DFT results

## monoclinic Zn2Ga2S5 (C2)
the study of doping limits (r2SCAN, against HSE06's band edges) results
p-type doping limit above the valence-band top: 1.02 eV
n-type doping limit below the conduction-band bottom: 0.93 eV
lower doping limit: 0.93 eV

## hexagonal CsLuO2 (P6_3/mmc)
the study of doping limits (r2SCAN, against HSE06's band edges) results
p-type doping limit above the valence-band top: 0.24 eV
n-type doping limit below the conduction-band bottom: 1.21 eV